| Formula | Symmetry | Method | Result |
|---|---|---|---|
| GeSb4S7 | P2_1/m | r2SCAN+rVV10 | gap slope with pressure -47.3 meV/GPa; calculated gap slope with log volume 1.18 eV; calculated least direct gap slope with log volume 0.67 eV; hydrostatic bulk modulus 24.9 GPa |
| cubic ruthenium ditelluride | - | r²SCAN | gap slope with pressure -17.8 meV/GPa; calculated gap slope with log volume 2.14 eV; calculated least direct gap slope with log volume 0.98 eV; hydrostatic bulk modulus 120 GPa |
| Cu9O2(PO4)4(OH)2 | P-1 | r²SCAN | gap slope with pressure 6.1 meV/GPa; calculated gap slope with log volume -0.61 eV; calculated least direct gap slope with log volume -0.77 eV; log moment slope with log volume -0.02; hydrostatic bulk modulus 98.9 GPa |
| Ba6PdSe5 | C2/m | r2SCAN+rVV10 | gap slope with pressure -48.8 meV/GPa; calculated gap slope with log volume 1.90 eV; calculated least direct gap slope with log volume 1.75 eV; hydrostatic bulk modulus 38.9 GPa |